Calculated properties

- K2CaSi4O10 in P-1: r²SCAN + spin-orbit coupling energy separation of the spin-split valence bands 0.00 meV, valence-band linear Rashba/Dresselhaus spin-splitting coefficient 0.00 eV Å, energy separation of the spin-split conduction bands 0.00 meV, k-linear conduction-band spin-splitting coefficient 0.00 eV Å